trigonal In₂O₃ in P31c, #159
functional: DFT (PBEsol)
cell volume V (Z = 4): 268.8 Å³
volume per atom: 13.44 Å³

rock-salt CdTe in Fm-3m
functional: DFT (PBEsol)
unit-cell volume: 216.4 Å³
number of formula units Z: 4

monoclinic Tl₂ZrBr₆ in C2/m, #12
functional: DFT (PBEsol)
unit cell volume: 569.9 Å³
number of atoms in the cell: 18

rhombohedral TlCN in R3m, #160
functional: r2SCAN meta-GGA
cell volume V (hexagonal axes, 9 atoms): 182.4 Å³

orthorhombic Be₂Ti₃O₈ in Cmce, #64
functional: r2SCAN meta-GGA
cell volume V: 490.9 Å³
number of atoms in the cell: 52

ScAlSe2Te in Imm2
functional: MACE-MPA-0 (machine-learned potential)
unit cell volume: 261.1 Å³
number of atoms in the cell: 10

cubic TiCu₃ in Pm3̄m, #221
functional: PET-OMat-S (machine-learned potential)
conventional cell volume (4 atoms): 53.06 Å³

tetragonal InAlP₂ in P4̄m2, #115
functional: PET-OMat-S+D3(BJ) (machine-learned potential)
unit cell volume (4 atoms): 90.77 Å³

orthorhombic SrCuMn₂O₆ in Cmmm, #65
functional: r2SCAN+U
cell volume: 215.0 Å³
number of formula units Z: 2
volume per atom: 10.75 Å³

monoclinic Ga₄GeSe₃ in P2/c, #13
functional: r2SCAN meta-GGA
unit cell volume (Z = 2): 321.2 Å³

trigonal GaAl₃B₂N₆ in P3m1, #156
functional: DFT (PBE)
conventional cell volume (12 atoms): 111.9 Å³

rhombohedral Sr₂NCl in R3̄m, #166
functional: PET-OMAD-S (machine-learned potential)
volume of the conventional unit cell (hexagonal axes): 268.1 Å³
number of formula units Z: 3
volume per atom: 22.34 Å³

monoclinic Fe₇Co₄Ni₃ in Pm, #6
functional: DFT (PBEsol)
unit cell volume: 151.3 Å³
number of formula units Z: 1

AuSbOSe in P21
functional: r2SCAN meta-GGA
unit cell volume (Z = 4): 410.7 Å³
volume per atom: 25.67 Å³

γ-CuTi-type TiAg
functional: DFT (PBEsol)
volume of the unit cell: 66.31 Å³
number of atoms in the cell: 4

orthorhombic NaHf₂Ta₄Bi₂ in Amm2, #38
functional: r2SCAN meta-GGA
unit cell volume (Z = 2): 404.3 Å³